Simulation summary

* BaCu₂Al (space group R3̄m, No. 166): HSE unit cell volume (hexagonal axes) 282.8 Å³, number of atoms in the cell 12